First-principles data

- NdAgPb [P6_3mc]: r²SCAN colour CIELAB (L*) 78, colour CIELAB (a*) 0.00, colour CIELAB (b*) 6, colour CIELAB (C*) 6
- amorphous Sn45Zn28Ga19In8 oxide: r²SCAN+rVV10 (remark: a learned potential made the glass; this method failed its lab check; its conductivities tend to be low) Allen-Feldman thermal conductivity at 300 K 0.802 W/(m K), thermal diffusivity at 300 K 0.314 mm²/s
- Sr3Fe2TeO9 [P-3m1]: r²SCAN+U and HSE06 static permittivity 27.5
- L12 Fe3Ge, uniaxially strained by -2% along [111]: BEEF-vdW lowest optical phonon at the zone centre (negative if imaginary) 170.3 cm⁻¹
- Hf8RhCu3 [P4/mmm]: r²SCAN electrons per atom (filled shells, Hf 5d) 3.1, band centre from the Fermi level (filled shells, Hf 5d) -1.85 eV, electrons per atom (filled shells, Rh 4d) 8.3, band centre from the Fermi level (filled shells, Rh 4d) -3.24 eV, electrons per atom (filled shells, Cu 3d) 9.6, band centre from the Fermi level (filled shells, Cu 3d) -3.46 eV
- SrSnO3 [Imma], P_O center (4-fold site), 4.17% P doping: HSE06 theoretical widest gap near the Fermi level 1.511 eV, theoretical gap between filled and empty levels 1.511 eV, net spin moment of the cell 1 μB, largest spin moment on one atom 0.357 μB [experiment: undoped SrSnO3 (Pnma): band gap 4.16 eV]
- Mg3GeTe4 [I-42m]: r²SCAN+rVV10 hole mass (in the ab plane) 0.61 m_e, hole mass (along c) 3.5 m_e
- Rh9Ir2Pt [P4/mmm]: r²SCAN states at the Fermi level 1.17 per eV per atom
- La4Al3Si [Pmm2]: r²SCAN net moment 0.00 μB per atom
- LiTl2PaTe4 [P2/m]: r²SCAN+rVV10 shifted to the HSE06 gap refractive index at 589 nm (at 46° from a) 3.60, refractive index at 589 nm (along b) 3.86, refractive index at 589 nm (at 28° from c) 4.14
- YSc2N3 [P-3m1]: r²SCAN hole mass (in the ab plane) 0.50 m_e, hole mass (along c) 0.48 m_e
- Sr2GeO4 [Fddd], Ge vacancy: r²SCAN with HSE06 band edges (remark: further charges may be stable) emission width at 300 K (electron capture at charge +1) 0.79 eV
- Sr2VN3 [C2/c], N vacancy, site 8f at 0.22 0.34 0.37: r²SCAN with HSE06 band edges (remark: further charges may be stable) transition level above valence band (+3/+1) 0.88 eV, transition level below conduction band (+3/+1) 1.65 eV
- monoclinic Y2O3 [C2/m]: r²SCAN mean phonon frequency (Y) 193 cm-1, mean phonon frequency (O) 395 cm-1
- Zr3MoN5 [P-1]: HSE06 density 7.06 g/cm³
- TaFeAl [Amm2]: r²SCAN states at Fermi level with spin-orbit coupling 0.51 per eV per atom, cohesive energy with spin-orbit coupling 5.55 eV/atom
- KSrPuO4 [Cm]: r²SCAN mean electron mass 43.00 electron masses
- WNi12Sn3 [P4/mmm]: r²SCAN colour CIELAB (L*) 82, colour CIELAB (a*) 1, colour CIELAB (b*) 3, colour CIELAB (C*) 3
- Ag2MgSnSe4 [I-4]: r²SCAN+rVV10 highest mode slope 10.0 cm-1/GPa, highest mode Gruneisen parameter 1.82, least Gruneisen parameter of modes from 50 cm-1 -0.6, bulk modulus 52 GPa
- Sr2SnIrO6 [C2/m]: AM05 theoretical band gap 0.00 eV
- Ti3GaN2 [P63/mmc], at 10 GPa: PBEsol volume 11.0 Å³ per atom
- Y2NiIr2 [C2/c]: r²SCAN interband ε2 (0.5 eV) 65, interband ε2 (0.75 eV) 51, interband ε2 (1 eV) 37, interband ε2 (1.25 eV) 34, interband ε2 (1.5 eV) 30, interband ε2 (2 eV) 19
- KYCdTe3 [Cmcm]: r²SCAN+rVV10 volume 33.8 Å³ per atom
- Cu2ZnGeSTe3 [Cm], (001) in-plane biaxial strain of -1.2%: r²SCAN volume 24.5 Å³ per atom
- Rb3ThPu2Se6 [C2/m]: r²SCAN+rVV10 field gradient Vzz (Th) 9.35 ×10²¹ V/m², field gradient's asymmetry (Th) 0.13, quadrupole coupling size (Th) 703 MHz, highest NQR line (Th) 210 MHz
- EuSn [Cmcm]: r²SCAN electrons per atom (filled shells, Eu 5d) 1.5, band centre from the Fermi level (filled shells, Eu 5d) -2.27 eV, electrons per atom (filled shells, Eu 4f) 6.9, band centre from the Fermi level (filled shells, Eu 4f) -0.31 eV, electrons per atom (filled shells, Sn 5s) 1.3, band centre from the Fermi level (filled shells, Sn 5s) -7.28 eV
- AgMn7O12 [Im-3]: r²SCAN+U absorption of a small sphere in water (400 to 700 nm) 11 μm²/μm³, absorption of a small sphere in water (700 to 1350 nm) 12 μm²/μm³
- YPtZn3 [Cmcm]: r²SCAN field gradient Vzz (Y) 8.49 ×10²¹ V/m², field gradient's asymmetry (Y) 0.02
- CuZn2AlS4 [I-42m], temperature: 300: HSE06 lattice thermal conductivity in its best direction at 300 K by the Boltzmann equation in HSE06 11.52 W/(m K), mean lattice thermal conductivity with one isotope of each element at 300 K by the Boltzmann equation in HSE06 11.21 W/(m K), share of the heat-carrying phonons' scattering that is by four-phonon collisions at 300 K by the Boltzmann equation in HSE06 13.1 %, free path beyond which half of the heat is carried at 300 K by the Boltzmann equation in HSE06 239.6 nm, lattice thermal conductivity along a at 300 K by the Boltzmann equation in HSE06 10.86 W/(m K), lattice thermal conductivity along b at 300 K by the Boltzmann equation in HSE06 10.86 W/(m K)
- Cu2ZnSiSe3S [Cm]: r²SCAN's bands fitted to HSE06's (with spin-orbit coupling) band gap of the bands used, in HSE06 with spin-orbit coupling 1.75 eV
- YZn(111) [Pm-3m] on a ZnTiO3(0001) [R-3] substrate: r²SCAN+rVV10 (remark: this method failed a lab check: work of separation) work of separation 3.14 J/m²
- NiV2O6 [C2/c]: r²SCAN+U density 3.61 g/cm³, energy above competing phases 1 meV/atom